Computed values

HSE06 hybrid DFT gives LiAgO (I4/mmm) a unit cell volume (24 atoms) of 320.4 Å³.
DFT-LDA gives monoclinic C₁₄H₂₄Sn₂ (C2/m) a unit cell volume (80 atoms) of 788.2 Å³.